We ran HSE on Al3BAs4 in P3m1 and found that its calculated band gap is 0.94 eV.